Calculated properties

We ran PBEsol + spin-orbit coupling on Os2LaSi2 [I4/mmm] and found that its electron–phonon coupling constant λ is 0.29, its share of the total EPC constant due to the three lowest-frequency phonon branches is 33 %, its superconducting critical temperature Tc is 0.00 K, its anisotropic superconducting transition temperature is 0.00 K, its γ (with electron-phonon mass enhancement) is 7.3 mJ/(K² mol of formula units) and its total density of states at EF (spin up + spin down) is 0.48 per eV per atom.
When ordered Zr0.5Ti0.5N [R-3m] is calculated with DFT (r2SCAN), the electron–phonon coupling constant λ is 0.82, the share of the total EPC constant due to the three lowest-frequency phonon branches is 46 %, the superconducting critical temperature Tc is 13 K, the anisotropic superconducting transition temperature is 14 K, the Tc (McMillan) is 14 K and the Allen–Dynes Tc is 15 K.